First-principles data

Compound & Space group & System & Method & Remark & Result \\
\hline
BaNdGaO$_{4}$ & P2$_{1}$2$_{1}$2$_{1}$ & - & r2SCAN & without LO-TO splitting & top optical phonon 706 cm-1 \\
B3NP2 & Imm2 & -3% uniaxial strain along [010] & PBEsol0 & - & calculated smallest direct gap 2.682 eV \\
K$_{2}$AlF$_{5}$ & P4/mmm & - & r2SCAN & - & energy of formation -3.5 eV/atom \\
Ge$_{2}$P$_{2}$Se$_{6}$ & Pc & - & HSE06+D3 & - & energy of formation -0.2 eV/atom \\